Computed values

film of PdH on 6H-SiC(000-1) by r2SCAN => interface energy 0.28 J/m²
TlBiTe<sub>2</sub> (space group #166), (10-11) facet, terminated by a half-occupied layer of Bi, with Te beneath, from the bulk band edges by HSE06 => surface electron affinity 3.79 eV
Ba2Pt4Zn3Ge (space group P-4m2) by r2SCAN => mean Bader charge (Ba) 1.32 e, mean Bader charge (Pt) -1.03 e, mean Bader charge (Zn) 0.39 e, mean Bader charge (Ge) 0.29 e
Ca<sub>2</sub>MgTe<sub>3</sub> (space group #36) by r2SCAN+rVV10 => formation energy -1.59 eV per atom
Ti<sub>4</sub>AgGa<sub>7</sub>Al<sub>4</sub> (space group #123) by r2SCAN => volume 15.4 Å³ per atom
FePdCu<sub>2</sub> (space group #119) by LDA (remark: without LO-TO splitting) => highest zone-center phonon frequency 265 cm⁻¹
TaWMo (space group I4mm), (100) surface, 12.7 Å film by HISS+SOC => work function 4.10 eV
CdS (space group #186), Co atom occupying a Cd lattice site, site 2a at 0 0 0, in the growth that favours it most by r2SCAN+rVV10 with HSE06 band edges (remark: further charges may be stable) => formation energy with Fermi level in mid gap 0.19 eV
Y<sub>3</sub>Rh<sub>4</sub>Hg (space group #166) by r2SCAN, with independent particles => film's extinction coefficient k at 193 nm 2.16, film's refractive index n at 193 nm 1.52, thickness for an optical density of 3 at 193 nm 50 nm
Y3GaO (space group Cmcm), (010) surface by r2SCAN+rVV10 => work function 3.27 eV
Mg<sub>3</sub>Ni<sub>3</sub>P<sub>4</sub> (space group #215) by r2SCAN => formation energy -0.47 eV per atom
monoclinic Y<sub>2</sub>GeO<sub>5</sub>(10-1)/orthorhombic Ag<sub>3</sub>PS<sub>4</sub>(100) stack by r2SCAN+rVV10 with HSE06 band edges => valence offset (film less substrate) -2.15 eV, conduction offset (film less substrate) 1.42 eV